Calculated properties

formula & symmetry & functional & result \\
\hline
ordered TiNi₂Ga₀.₅Al₀.₅ & P4/mmm & DFT (r2SCAN) & energy above hull (E_hull) 0.0 meV/atom; cohesive energy per atom 4.90 eV/atom; DOS at the Fermi level 0.82 per eV per atom; bare Sommerfeld coefficient 7.76 mJ/(mol K²); crystallographic density Dx 7.12 g cm⁻³ \\
ScPdGa & P6̄2m & DFT (r2SCAN) & energy above hull (E_hull) 0.0 meV/atom; cohesive energy per atom 4.55 eV/atom; DOS at the Fermi level 0.67 per eV per atom; bare Sommerfeld coefficient 4.74 mJ/(mol K²); crystallographic density Dx 7.13 g cm⁻³ \\
TaNb₂V & P4/mmm & DFT (r2SCAN) & energy above hull (E_hull) 79 meV/atom; cohesive energy per atom 6.35 eV/atom; DOS at the Fermi level 1.30 per eV per atom; bare Sommerfeld coefficient 12.20 mJ/(mol K²); crystallographic density Dx 10.08 g cm⁻³; DFT+SOC formation energy 0.024 eV/atom \\
YScMg₆ & P4/mmm & DFT (r2SCAN) & energy above hull (E_hull) 17 meV/atom; cohesive energy per atom 2.35 eV/atom; DOS at the Fermi level 0.82 per eV per atom; bare Sommerfeld coefficient 15.52 mJ/(mol K²); crystallographic density Dx 2.41 g cm⁻³ \\
Zr2RhAl3 & P63/mmc & DFT (r2SCAN) & energy above hull (E_hull) 0.0 meV/atom; cohesive energy per atom 5.39 eV/atom; DOS at the Fermi level 0.60 per eV per atom; bare Sommerfeld coefficient 8.46 mJ/(mol K²); crystallographic density Dx 5.92 g cm⁻³ \\
InV₄Te₈ & F4̄3m & r2SCAN+rVV10 & energy above hull (E_hull) 30 meV/atom; cohesive energy per atom 3.78 eV/atom; DOS at the Fermi level 0.07 per eV per atom; bare Sommerfeld coefficient 2.1 mJ/(mol K²); crystallographic density Dx 6.26 g cm⁻³; DFT+SOC formation energy -0.510 eV/atom \\
Li4AgU3S8 & R-3m & DFT (r2SCAN) & energy above hull (E_hull) 49 meV/atom; cohesive energy per atom 4.64 eV/atom; DOS at the Fermi level 0.24 per eV per atom; bare Sommerfeld coefficient 9.1 mJ/(mol K²); crystallographic density Dx 5.56 g cm⁻³; DFT+SOC formation energy -1.560 eV/atom \\
FeRu₄Zn₂Ge & P4/mmm & DFT (r2SCAN) & energy above hull (E_hull) 101 meV/atom; cohesive energy per atom 4.66 eV/atom; DOS at the Fermi level 0.90 per eV per atom; bare Sommerfeld coefficient 16.96 mJ/(mol K²); crystallographic density Dx 10.46 g cm⁻³ \\